With r2SCAN, we obtain for U2TcN2 [I4/mmm, No. 139] a unit cell volume (10 atoms) of 147.9 Å³.

With r2SCAN+rVV10, we obtain for BaIn2BiSb [P2/m, No. 10] a unit cell volume (Z = 4) of 720.6 Å³ and a volume per atom of 36.03 Å³.